Computed values

optB88-vdW run on Au1 Pd1 Pt4 (P2/m) finished: volume of the unit cell = 96.58 Å³, number of atoms in the cell = 6
GGA-PBEsol run on As1 In4 N2 P1 (Pmm2) finished: volume of the unit cell = 164.3 Å³, number of formula units Z = 1
r2SCAN+U run on Ba2 Co4 La2 O11 (Cmmm) finished: volume of the unit cell (Z = 2) = 486.4 Å³, volume per atom = 12.80 Å³
r²SCAN run on rock-salt HfN (Fm-3m) finished: volume of the unit cell = 92.95 Å³, number of atoms in the cell = 8, volume per atom = 11.62 Å³